{"formula": "intermetallic Mg6Zn2Sn", "sg": "No. 71", "xc": "r2SCAN", "resistivity–mean free path product along the worst axis [×10⁻¹⁶ Ω m²]": 19.3}